Q: What does r²SCAN give for BiCdO3 (R3)?
A: The net moment per formula unit is 0.00 μB.

Q: What does r²SCAN give for MnFeCo14 (Cmmm)?
A: The net moment per formula unit is 33.05 μB.

Q: What does r2SCAN+rVV10 give for Pd4Pt5 (I4/mmm) (remark: the magnetic order is undecided)?
A: The net moment per formula unit is 2.19 μB.

Q: What does r2SCAN+rVV10 give for KZnPuTe3 (Cmcm)?
A: The net moment per formula unit is 5.00 μB.

Q: What does PBEsol give for BaPd4Ge12 (Im-3)?
A: The net moment per formula unit is 0.00 μB.

Task: estimate the r²SCAN result for MgAuGa (F-43m).
Answer: net moment per formula unit 0.00 μB

Task: estimate the r²SCAN result for RbPtTl3 (Pm-3m).
Answer: net moment per formula unit 0.00 μB

Q: What does r²SCAN give for CrNiRh (P2_1/m)?
A: The net moment per formula unit is 0.00 μB.

Q: What does r²SCAN give for LuUSe4 (Imm2)?
A: The net moment per formula unit is 0.00 μB.

Q: What does r²SCAN give for LiFe6Ge4 (R-3m)?
A: The net moment per formula unit is 0.00 μB.

Q: What does PBE give for Li2WO4 (Cmcm)?
A: The net moment per formula unit is 0.00 μB.

Task: estimate the r²SCAN result for MgGaCrS4 (Imma).
Answer: net moment per formula unit 0.00 μB